Computed values

Crystal, Symmetry, Case, Theory, Remark, Result
Al4GeO8, "C2/m, monoclinic", "V_O, site 4i at 0.36 0 0.54, in the growth that favours it most", r2SCAN with HSE06 band edges, further charges may be stable, formation energy with Fermi level in mid gap 2.59 eV
Tl5AuCl4, I4/m, -, r2SCAN+rVV10, -, energy above hull 76 meV/atom; cohesive energy 2.99 eV/atom; density 7.45 g/cm³; formation energy with spin-orbit coupling -0.822 eV/atom
Ag2HfSSe2, "C2/m, monoclinic", -, OFR2, doubtful, mean electron effective mass 0.49 electron masses
amorphous B62Ti17Si15Al6 oxide, -, -, r2SCAN+rVV10, a learned potential made the glass, density 2.320 g/cm³; Young's modulus 42.967 GPa; mean coordination of the cations 3.559; mean bond length 1.546 Å; formation energy -2.756 eV/atom
K3Cu2FeCl9, "P-3m1, trigonal", -, r2SCAN+U, -, volume 23.1 Å³ per atom
half-Heusler HfRhAs, -, -, MS2, -, volume 18.2 Å³ per atom
TmAgSn, "P6_3mc, hexagonal", -, r2SCAN + SOC, "The undoped crystal's own electrons and holes change the coefficient by 10 μV/K or more up to 10²⁰ per cm³ at 300 K, up to 10²¹ at 600 K and up to 10²¹ at 900 K, and the second set's often at heavier doping and lower temperature too. Those values, of which some even have their sign reversed, hang on the overlap, and on giving electrons and holes the same relaxation time. r2SCAN can close a real gap. In the DFT code and without spin-orbit coupling, HSE06 gives these bands no gap", undoped carriers of each sign (300 K) 4.7e+20 per cm³; undoped carriers of each sign (600 K) 5e+20 per cm³; undoped carriers of each sign (900 K) 5.5e+20 per cm³
ScSnSbS5, P-1, -, r2SCAN+rVV10, -, density 3.90 g/cm³; energy above competing phases 74 meV/atom; cohesive energy 4.15 eV/atom
CaSb2SnO6, "R3, rhombohedral", +2.25% shear strain between [1-100] and [0001], DFT-PBEsol, -, static dielectric constant 10.4
molybdenum(IV) sulfide, "R-3m, rhombohedral", -, r2SCAN+SOC, -, density of states within about 0.2 eV of the Fermi level 0.408 states/eV per atom; mean Fermi velocity 3.892 10⁵ m/s
double perovskite Ba2YSbO6, -, -, TPSS, -, theoretical smallest direct gap 3.958 eV
NaCuPaS3, "Cmcm, orthorhombic", -, r2SCAN shifted to the HSE06 gap, -, theoretical onset above band gap 0.12 eV; direct absorption at 589 nm 0.89 per μm; efficiency of an ideal solar cell 0.5 μm thick by direct absorption 17.5 %